When the (001) surface of Co2AlC (P4/mmm) (slab: large) is calculated with learned potential, on a structure that it relaxed and DFT didn't, the adsorption energy of COOH by a learned potential, on a structure that it relaxed and DFT didn't is -0.53 eV, the adsorption energy of HCOO by a learned potential, on a structure that it relaxed and DFT didn't is 0.07 eV and the adsorption energy of COOH less that of HCOO by a learned potential, on a structure that it relaxed and DFT didn't is -0.60 eV.